HSE12 predicts that B11 TiAu (P4/nmm, no. 129) has a calculated band gap of 0.00 eV.
r2SCAN meta-GGA gives delafossite SmCuO₂ (at T = 600 K) a median free path (heat carriers) of 33 nm, a median speed (heat carriers) of 2.9 km/s and a median lifetime (heat carriers) of 10 ps.
DFT-LDA predicts that NbW₄Cr₅ (P4/mmm, no. 123) has a volume of 13.3 Å³/atom.
r2SCAN meta-GGA predicts that LaPt2ZnGa2 (P-3m1) has an electrons per atom (filled shells, La 5d) of 2.0, a band centre from the Fermi level (filled shells, La 5d) of -2.72 eV, an electrons per atom (filled shells, La 4f) of 0.2, a band centre from the Fermi level (filled shells, La 4f) of -1.97 eV, an electrons per atom (filled shells, Pt 5d) of 9.0 and a band centre from the Fermi level (filled shells, Pt 5d) of -3.67 eV.
r2SCAN+rVV10 predicts that Rb₂Ag₂PuSe₄ (C2/m, no. 12) has a volume of 27.7 Å³/atom.
r2SCAN meta-GGA gives La₃Au₄Zn₇ (C2/m, no. 12) a unscreened plasma energy of free electrons of 3.41 eV, a least unscreened plasma energy over polarisations of 2.68 eV, a lowest plasmon of 12.49 eV, a plasmonic quality −ε1/ε2 at 633 nm of 0.47, a sunlight absorbed by an opaque piece of 34 % and a daylight through a 10 nm film of 25 %.
r2SCAN meta-GGA gives LaRh₄Si₄ (I4/m, no. 87) a density of 7.17 g/cm³, an energy above competing phases of 195 meV/atom, a cohesive energy of 5.74 eV/atom and a states at Fermi level of 0.50 per eV per atom.
B1WC gives CsTbS2 (R-3m) a net moment of 1.50 μB/atom.
r2SCAN meta-GGA gives ZrTi₂Au (P4₂/mmc, no. 131) a states at the Fermi level per eV per atom of its element (Zr 4d) of 0.70, a states at the Fermi level per eV per atom of its element (Ti 3d) of 1.06 and a states at the Fermi level per eV per atom of its element (Au 5d) of 0.096.
HSE06 hybrid DFT predicts that SrNi₂P₂ (I4/mmm, no. 139) has a density of states within about 0.2 eV of the Fermi level of 0.427 states/eV per atom, a shear modulus (Hill average) of 41.53 GPa, a Young's modulus (Hill average) of 103.2 GPa, an elastic constant C11 of 183.8 GPa, an elastic constant C12 of 7.84 GPa and an elastic constant C13 of 45.94 GPa.
SOGGA gives scandium substituting for barium (Sc_Ba) in Ruddlesden-Popper Ba₂ZrO₄ (I4/mmm, no. 139) (1 out of 10) (remark: doubtful: it includes the strain energy of another functional's geometry) a substitution energy of 1.41 eV.
r2SCAN meta-GGA predicts that YbFe2Al10 (Cmcm) has a shear modulus of 74.9 GPa, a Young's modulus of 179 GPa, a Poisson ratio of 0.20, a density of 4.62 g/cm³, a hydrostatic bulk modulus of 98.5 GPa and a universal anisotropy index of 0.05.